DFT results

PET-OMat-S (machine-learned potential) predicts that HfSiC2 (space group Pm) has a volume of the conventional unit cell (Z = 5) of 235.9 Å³ and a volume per atom of 11.79 Å³.